- triclinic ordered NbSe₁.₅S₁.₅ [P1̄, #2]: r2SCAN unit-cell volume (16 atoms) 344.8 Å³
- tetragonal RhLaSi [P4/nmm, #129]: PET-OMat-S (machine-learned potential) volume of the unit cell (6 atoms) 128.2 Å³, volume per atom 21.37 Å³